At the r2SCAN level, NaDyPd₆O₈ (Pm3̄) shows a rms displacement along one axis at 0 K (Na) of 0.068 Å, a rms displacement along one axis at 0 K (Dy) of 0.032 Å, a rms displacement along one axis at 0 K (Pd) of 0.031 Å and a rms displacement along one axis at 0 K (O) of 0.053 Å.
According to r2SCAN, InGa₇N₈ (Cm) has a rms displacement along one axis at 0 K (In) of 0.032 Å, a rms displacement along one axis at 0 K (Ga) of 0.035 Å and a rms displacement along one axis at 0 K (N) of 0.049 Å.
According to r2SCAN, ε-Co (P4₁32) has a rms displacement along one axis at 0 K (Co) of 0.043 Å.
According to r2SCAN, L21 Ni₂NbAl has a rms displacement along one axis at 0 K (Ni) of 0.054 Å, a rms displacement along one axis at 0 K (Nb) of 0.036 Å and a rms displacement along one axis at 0 K (Al) of 0.049 Å.
According to r2SCAN, La₂YSbO₇ (Imma) has a rms displacement along one axis at 0 K (La) of 0.035 Å, a rms displacement along one axis at 0 K (Y) of 0.034 Å, a rms displacement along one axis at 0 K (Sb) of 0.028 Å and a rms displacement along one axis at 0 K (O) of 0.058 Å.
At the r2SCAN level, Mg₃Al₂Si₃O₁₂ (Ia3̄d) shows a rms displacement along one axis at 0 K (Mg) of 0.059 Å, a rms displacement along one axis at 0 K (Al) of 0.042 Å, a rms displacement along one axis at 0 K (Si) of 0.038 Å and a rms displacement along one axis at 0 K (O) of 0.052 Å.
At the r2SCAN level, Na₅AgGe₂S₇ (C2/c) shows a rms displacement along one axis at 0 K (Na) of 0.079 Å, a rms displacement along one axis at 0 K (Ag) of 0.061 Å, a rms displacement along one axis at 0 K (Ge) of 0.043 Å and a rms displacement along one axis at 0 K (S) of 0.059 Å.
At the r2SCAN level, SmOF (Pnma) shows a rms displacement along one axis at 0 K (Sm) of 0.031 Å, a rms displacement along one axis at 0 K (O) of 0.053 Å and a rms displacement along one axis at 0 K (F) of 0.067 Å.
According to r²SCAN+rVV10, galena (PbS) (Fm3̄m) has a rms displacement along one axis at 0 K (Pb) of 0.039 Å and a rms displacement along one axis at 0 K (S) of 0.060 Å.
According to r2SCAN, Sc₆SeO₁₂ (R3̄) has a rms displacement along one axis at 0 K (Sc) of 0.041 Å, a rms displacement along one axis at 0 K (Se) of 0.030 Å and a rms displacement along one axis at 0 K (O) of 0.053 Å.
At the r²SCAN+rVV10 level, Mn₃Si₂Te₆ (P3̄1c) shows a rms displacement along one axis at 0 K (Mn) of 0.055 Å, a rms displacement along one axis at 0 K (Si) of 0.050 Å and a rms displacement along one axis at 0 K (Te) of 0.041 Å.
At the r²SCAN+U level, NiU₃O₁₀ (P1̄) shows a rms displacement along one axis at 0 K (Ni) of 0.040 Å, a rms displacement along one axis at 0 K (U) of 0.026 Å and a rms displacement along one axis at 0 K (O) of 0.062 Å.
At the r²SCAN+rVV10 level, BaGd₂Se₄ (Pnma) shows a rms displacement along one axis at 0 K (Ba) of 0.040 Å, a rms displacement along one axis at 0 K (Gd) of 0.036 Å and a rms displacement along one axis at 0 K (Se) of 0.043 Å.
According to r2SCAN, CaGd2O4 (Pnma) has a rms displacement along one axis at 0 K (Ca) of 0.052 Å, a rms displacement along one axis at 0 K (Gd) of 0.031 Å and a rms displacement along one axis at 0 K (O) of 0.059 Å.
According to r²SCAN+rVV10, Ba₅TeS₄ (C2/m) has a rms displacement along one axis at 0 K (Ba) of 0.040 Å, a rms displacement along one axis at 0 K (Te) of 0.040 Å and a rms displacement along one axis at 0 K (S) of 0.058 Å.
At the r2SCAN level, Al₅C₃N (P6₃mc) shows a rms displacement along one axis at 0 K (Al) of 0.045 Å, a rms displacement along one axis at 0 K (C) of 0.050 Å and a rms displacement along one axis at 0 K (N) of 0.051 Å.
At the r2SCAN level, Ca₆TiO₈ (Fm3̄m) shows a rms displacement along one axis at 0 K (Ca) of 0.045 Å, a rms displacement along one axis at 0 K (Ti) of 0.039 Å and a rms displacement along one axis at 0 K (O) of 0.055 Å.
At the r2SCAN level, Zn₂PdF₆ (P3̄1m) shows a rms displacement along one axis at 0 K (Zn) of 0.043 Å, a rms displacement along one axis at 0 K (Pd) of 0.036 Å and a rms displacement along one axis at 0 K (F) of 0.063 Å.
According to r2SCAN, CoGa₂Se₄ (I4̄) has a rms displacement along one axis at 0 K (Co) of 0.046 Å, a rms displacement along one axis at 0 K (Ga) of 0.044 Å and a rms displacement along one axis at 0 K (Se) of 0.043 Å.
According to r2SCAN, Sr2CaRhO6 (P21/c) has a rms displacement along one axis at 0 K (Sr) of 0.043 Å, a rms displacement along one axis at 0 K (Ca) of 0.044 Å, a rms displacement along one axis at 0 K (Rh) of 0.030 Å and a rms displacement along one axis at 0 K (O) of 0.061 Å.
At the r²SCAN+rVV10 level, Ba₂SrCaS₄ (P2/m) shows a rms displacement along one axis at 0 K (Ba) of 0.039 Å, a rms displacement along one axis at 0 K (Sr) of 0.042 Å, a rms displacement along one axis at 0 K (Ca) of 0.054 Å and a rms displacement along one axis at 0 K (S) of 0.055 Å.
According to r2SCAN, Er₂CuB₄O₁₀ (P2₁/c) has a rms displacement along one axis at 0 K (Er) of 0.029 Å, a rms displacement along one axis at 0 K (Cu) of 0.039 Å, a rms displacement along one axis at 0 K (B) of 0.048 Å and a rms displacement along one axis at 0 K (O) of 0.049 Å.
At the r²SCAN+U level, ZnMnF6 (P-31c) shows a rms displacement along one axis at 0 K (Zn) of 0.043 Å, a rms displacement along one axis at 0 K (Mn) of 0.037 Å and a rms displacement along one axis at 0 K (F) of 0.061 Å.
According to r2SCAN, HgCr2S4 (Fd-3m) has a rms displacement along one axis at 0 K (Hg) of 0.038 Å, a rms displacement along one axis at 0 K (Cr) of 0.041 Å and a rms displacement along one axis at 0 K (S) of 0.048 Å.